Calculated properties

According to r²SCAN+rVV10, ordered CdSe0.2S0.8 [I-4, tetragonal] has an atomic volume of 25.7 Å3/atom.
According to r²SCAN+rVV10, Rb2TiSeS2 [Cmcm, orthorhombic] has an atomic volume of 28.8 Å3/atom.
At the r2SCAN level, CaLaMg2Co [P4/mmm] shows an antiferromagnetic ordering temperature of 156 K, a TMF of 200 K, a magnon band width of 257 meV and a maximum magnon velocity v_max of 96 km/s.
According to r2SCAN, LaCoGaN [P4/nmm] (remark: metallic, and in good metals electrons carry most of the heat) has a bulk modulus divided by modulus of rigidity of 2.23, a compressional wave velocity of 5.17 km/s, a sound velocity vT (shear mode) of 2.74 km/s, an average acoustic velocity of 3.06 km/s, a Debye temperature θD of 361 K and an amorphous limit of the lattice thermal conductivity of 0.93 W/(m·K).
At the r2SCAN level, LaGa2Al3 [C2/m, monoclinic] shows a Drude plasma energy ħΩ_p of 4.59 eV, an rms band velocity at the Fermi level of 6.71 ×10⁵ m/s, an interconnect figure of merit ρλ of 16.9 ×10⁻¹⁶ Ω m², a minimum plasma frequency of 2.59 eV, a max. plasma freq. of 5.33 eV and a ρ × λ (best axis) of 12.8 ×10⁻¹⁶ Ω m².
According to r2SCAN, the Co 2p XPS peak of L12 TaCo3 [Pm-3m, cubic] (reference: CoTe2, in space group 164) has a binding energy EB (EF = 0) of 778.08 eV, a core-level binding energy shift of 0.02 eV, an initial-state term of the binding energy shift ΔEB of 0.36 eV and a screening contribution to the core-level shift of -0.34 eV.
According to r²SCAN+U+rVV10, C10H16CoO10 [P-1, triclinic] has a pressure coefficient of the band gap dE_g/dP of 3.4 meV/GPa, a calculated change in band gap per unit volumetric strain of -0.06 eV, a calculated derivative of the smallest direct gap with respect to ln V of -0.06 eV, a d ln μ/d ln V of the magnetic moment μ of -0.01 and a bulk modulus of elasticity of 18.1 GPa.
At the r2SCAN level, Ca2NiRh3Sb4 [P-4m2, tetragonal] shows a volume-normalized absorption cross section of a small nanosphere in water (400–700 nm) of 28 μm²/μm³ and a volume-normalized absorption cross section of a small nanosphere in water (700–1350 nm) of 7.3 μm²/μm³.
According to r2SCAN, ordered CdTe0.25S0.75 [P-43m, cubic] has a r2SCAN high-frequency relative permittivity of 6.11.
According to r²SCAN+rVV10 with HSE06 band edges, a vacant O site in Bi6WO12 [R-3, rhombohedral] (18f (0.04, 0.2, 0.39)) (remark: further charges may be stable) has a ZPL (h⁺ capture at q = 0) of 1.71 eV, a relaxation energy for hole capture in charge state 0 of 0.84 eV, an average phonon energy ⟨ħω⟩ for hole trapping at a defect of charge 0 of 35 meV, a classical NMP hole-capture barrier (initial charge state 0) of 0.23 eV, a PL peak position for radiative hole capture by the 0 charge state of 0.87 eV and an emission bandwidth at 300 K for hole capture by a center of charge 0 of 0.53 eV.
According to r2SCAN, CoCrS3 [P2_1/m, monoclinic] (calculated at 600 K) has a phononic part of the thermal conductivity for heat flow along the crystallographic a axis of 4.5 W/(m·K), a κL,b of 8.8 W/(m·K) and a lattice thermal conductivity κl in the c direction of 3.2 W/(m·K).
At the r2SCAN level, interstitial C in amorphous SiO2 (averaged over sites) (remark: the same calculation in HSE06 failed its lab check; a learned potential made the glass) shows a (+/2+) charge transition level above the VBM of 1.86 eV, a (0/+) charge transition level above the VBM of 1.78 eV, an acceptor ionization energy (-/0) of 5.02 eV, a (2-/-) charge transition level above the VBM of 6.23 eV and a (0/2+) charge transition level above the VBM of 1.82 eV.
According to r2SCAN, LaMnNi3Al [P-6m2] has a magnitude of CQ(Mn) of 40.6 MHz, a highest pure quadrupole resonance frequency of manganese of 12.2 MHz, an EFG tensor eigenvalue Vzz for Ni of -1.34 ×10²¹ V/m², an EFG asymmetry (Ni) of 0.55, a magnitude of CQ(Ni) of 5.25 MHz and a highest pure quadrupole resonance frequency of nickel of 2.75 MHz.
According to r²SCAN+U, Eu2CrSnO6 [Fm-3m] has a net magnetic moment μ of 1.60 μ_B/atom.
At the r²SCAN+rVV10 level, Ba2Cd2Sb3 [C2/m, monoclinic] (remark: may be too low, without LO-TO splitting) shows an ω_max of 177 cm⁻¹.
According to r²SCAN+rVV10, La3SbPN [P21/m] has a calculated band gap of 0.00 eV.
According to SevenNet-0 (machine-learned potential), LuGdO4 [Cm, monoclinic] has a formation enthalpy of -2.95 eV atom⁻¹.
At the r²SCAN+rVV10 level, PF5 [P63/mmc] shows an electron DOS effective mass of 0.68 m_0, a conduction band effective density of states Nc at 300 K of 1.4e+19 per cm³, an energy difference between the first and second conduction bands of 2.01 eV, an effective mass of a hole (m*h) of 14 m_0, a mdh* of 18 m_0 and an effective density of states for holes at T = 300 K of 1.9e+21 per cm³.
According to r²SCAN shifted to the HSE06 gap, half-Heusler HfNiPb has a static refractive index n(0) of 4.47, an optical permittivity ε_opt of 20.0, an optical constant n at 589 nm of 4.74, a threshold energy for direct absorption of 1 per micrometer of 1.52 eV, a calculated absorption onset relative to the band gap of 1.24 eV and a threshold energy for direct absorption of 10 per micrometer of 1.57 eV.
According to r2SCAN, BaPt2Au4 [I4/mmm] has an atomic volume of 19.8 Å3/atom.
At the r2SCAN level, Cu3GeSe3S [Cm, monoclinic] shows a reflectivity at 450 nm of 23 %, a reflectivity at 550 nm of 23 %, a reflectivity at 633 nm of 26 % and a reflectivity at 650 nm of 26 %.
According to r²SCAN+rVV10, CsTlB2I8 [R-3, rhombohedral] has a calculated band gap of 3.25 eV.
At the r²SCAN+rVV10 level, Ta2O3(SeO4)2 [R-3m, rhombohedral] shows a hole effective mass mh* in the (001) plane of 2.5 m_0 and a hole effective mass along the c axis of 21 m_0.
At the HSE06 level, Mn2OF3 [Cmcm, orthorhombic] shows a highest Mn on-site moment magnitude within atom-centered spheres of 4.09 μB.
According to r2SCAN, FeNi4Al5 [P4/mmm, tetragonal] has a G of 81.2 GPa, a Young's modulus of 208 GPa, a Poisson ratio of 0.28, a crystal density of 5.93 g/cm^3, a bulk modulus of elasticity of 159 GPa and an elastic anisotropy index Aᵁ of 1.9.
According to r2SCAN, YMg3Ni [P2_1/m, monoclinic] has an average QTAIM atomic volume of Y of 18.7 Å³, an average QTAIM atomic volume of Mg of 15.3 Å³ and an average QTAIM atomic volume of Ni of 41.5 Å³.
At the r2SCAN level, Zn7Ga5 [C2/m, monoclinic] shows an imaginary part of the dielectric constant due to interband transitions at 0.5 eV of 215, an imaginary part of the dielectric constant due to interband transitions at 0.75 eV of 102, an imaginary part of the dielectric constant due to interband transitions at 1 eV of 79, an imaginary part of the dielectric constant due to interband transitions at 1.25 eV of 57, an imaginary part of the dielectric constant due to interband transitions at 1.5 eV of 41 and an imaginary part of the dielectric constant due to interband transitions at 2 eV of 32.
At the r2SCAN level, InSiP3 [Pnma, orthorhombic] shows an electron DOS effective mass of 0.72 m_0, a conduction band effective density of states Nc at 300 K of 1.5e+19 per cm³, an energy difference between the first and second conduction bands of 0.00 eV, an effective mass of a hole (m*h) of 0.59 m_0, a mdh* of 0.77 m_0 and an effective density of states for holes at T = 300 K of 1.7e+19 per cm³.
At the PBEsol level, Ni2O3 [Cmcm, orthorhombic] shows a density of electronic states g(E) within roughly 0.2 eV on either side of the Fermi level of 0.492 states/eV per atom, a spin polarization near the Fermi level of -18.94 % and a largest on-site spin moment of 1.366 μB.
At the r²SCAN+U level, BaV2MoO8 [C2/m, monoclinic] shows an atomic volume of 16.1 Å3/atom.
According to r²SCAN+rVV10 with HSE06 band edges, SiC(110) [F-43m]/hexagonal BeO(11-20) has a valence-band edge of SiC above that of BeO of 3.23 eV and a conduction-band edge of SiC above that of BeO of -4.14 eV.
At the r2SCAN level, Rb2PdPoO6 [P-3m1] shows a n(Rb 4p) per atom summed over filled states of 6.0, a mean energy of the filled rubidium 4p states measured from the valence band edge of -8.63 eV, a n(Pd 4d) per atom summed over filled states of 7.9, a mean energy of the filled palladium 4d states measured from the valence band edge of -3.35 eV, a n(Po 6p) per atom summed over filled states of 1.4 and a mean energy of the filled polonium 6p states measured from the valence band edge of -4.12 eV.